When trigonal Mo3Co2NiSi3 (space group P3m1, trigonal) is calculated with DFT (LDA), the unit cell volume (9 atoms) is 123.7 Å³.

We ran PET-MAD-S 1.6 (machine-learned potential) on tetragonal WSe3 (space group P4/nmm, tetragonal) and found that its volume of the unit cell is 258.2 Å³, its number of atoms in the cell is 8 and its volume per atom is 32.27 Å³.

When Ti2V2W3 (space group R-3m) is calculated with DFT-r2SCAN, the cell volume V (hexagonal axes, 21 atoms) is 319.7 Å³.

When tetragonal HfAgZnIn (space group P4mm, tetragonal) is calculated with DFT-HSE06, the unit-cell volume (Z = 1) is 75.42 Å³ and the volume per atom is 18.86 Å³.

We ran r2SCAN+rVV10 on tetragonal Ti8CO4 (space group P-4m2, tetragonal) and found that its conventional cell volume is 148.7 Å³ and its number of formula units Z is 1.

When Y2TcAl3 (space group P63/mmc) is calculated with DFT-r2SCAN, the cell volume V is 234.4 Å³ and the number of formula units Z is 2.

When orthorhombic PtPd5 (space group Cmmm, orthorhombic) is calculated with SevenNet-l3i5 (machine-learned potential), the unit cell volume (Z = 2) is 185.4 Å³.

We ran DFT-PBE on tetragonal HfZrSi2O8 (space group I-4m2, tetragonal) and found that its unit cell volume is 268.2 Å³, its number of atoms in the cell is 24 and its volume per atom is 11.17 Å³.

When orthorhombic Sc2(CO3)F4 (space group Amm2, orthorhombic) is calculated with DFT-HSE06, the cell volume (20 atoms) is 280.6 Å³ and the volume per atom is 14.03 Å³.

We ran DFT-r2SCAN on monoclinic YScTa2Ir4Sb2P2 (space group Pm, monoclinic) and found that its volume of the unit cell (Z = 1) is 233.7 Å³ and its volume per atom is 19.48 Å³.

When tetragonal LiZn2GaPb (space group I-4m2, tetragonal) is calculated with DFT-HSE06, the unit cell volume is 217.7 Å³ and the number of atoms in the cell is 10.

We ran DFT-PBEsol on YAlAs2 (space group P3m1) and found that its unit cell volume (Z = 1) is 111.1 Å³ and its volume per atom is 27.76 Å³.